Simulation summary

crystal  space group  method  E_g^dir − E_g (DD-r2SCANH) [eV]
ordered Sn₀.₂₅Ge₀.₅Si₀.₂₅  I4̄2d  DD-r²SCANH with spin-orbit coupling  0.11
defect chalcopyrite ZnGa₂Se₄  I4̄  DD-r²SCANH with spin-orbit coupling  0.00
GaGe₂AsH₂Cl₂  P3m1  DD-r²SCANH with spin-orbit coupling  0.00
Hf3GeO8  I-42m  DD-r²SCANH with spin-orbit coupling  0.15
ZnAlON  Pca2₁  DD-r²SCANH with spin-orbit coupling  0.00
BaInAlTe₄  I222  DD-r²SCANH with spin-orbit coupling  0.46
NaNbO₃  P6₃/mmc  DD-r²SCANH with spin-orbit coupling  0.00
Cd(H₂PO₂)₂  C2/c  DD-r²SCANH with spin-orbit coupling  0.08